DFT results

Calculations on Y3Fe2Co6Ni (R-3m, no. 166) with r²SCAN yield a magnetic moment per formula unit of 12.90 μB.
With r2SCAN+rVV10, we obtain for Mg5Po3Te2 (Cmc21) a magnetic moment per formula unit of 0.00 μB.
With HSE06, we obtain for CaFeOS (Cmc2_1, no. 36) a magnetic moment per formula unit of 0.00 μB.
Calculations on NaMnPO4·3H2O (P3, no. 143) with r2SCAN+U+rVV10 yield a magnetic moment per formula unit of 0.00 μB.
With PBE, we obtain for Cs2TiBi2 (Ibam, no. 72) a magnetic moment per formula unit of 0.00 μB.
With HSEsol, we obtain for CsLuSiS4 (C2/m, no. 12) a magnetic moment per formula unit of 0.00 μB.
With r²SCAN, we obtain for KSr(CO3)2 (C2/c, no. 15) a magnetic moment per formula unit of 1.0 μB.
With PBEsol, we obtain for CrCoCuIn (P4/nmm, no. 129) (remark: another spin order may be lower) a magnetic moment per formula unit of 3.39 μB.